Al₂ScPd₂ (C2/m) by DFT (PBEsol) → cell volume V (Z = 2) 164.7 Å³